{"compound": "FeCo3Ni2", "space_group": "P-1", "method": "r²SCAN", "unit-cell volume [Å³]": 130.4, "number of atoms in the cell": 12}